Calculated properties

GGA-PBEsol run on C3Si (P3m1) finished: volume of the conventional unit cell (Z = 1) = 32.22 Å³
r2SCAN+rVV10 run on SnS2 (R-3m) finished: volume of the conventional unit cell (hexagonal axes, Z = 3) = 209.7 Å³
r²SCAN run on Gd2Pd2O7 (Imma) finished: volume of the conventional unit cell = 533.7 Å³, number of formula units Z = 4
r2SCANh run on ZnBeO2 (I-42d) finished: volume of the conventional unit cell (Z = 4) = 142.4 Å³
PET-OMat-S+D3(BJ) (machine-learned potential) run on scheelite-type CaWO4 finished: volume of the conventional unit cell (Z = 4) = 316.2 Å³
PET-MAD-S 1.6 (machine-learned potential) run on Sc3Al2N5 (R-3m) finished: volume of the conventional unit cell (hexagonal axes) = 301.6 Å³, number of formula units Z = 3
GGA-PBEsol run on spinel CoFe2O4 (Fd-3m) (remark: doubtful) finished: volume of the conventional unit cell = 515.2 Å³, number of atoms in the cell = 56
r²SCAN run on CaAl3 (P63/mmc) finished: volume of the conventional unit cell = 487.7 Å³, number of formula units Z = 6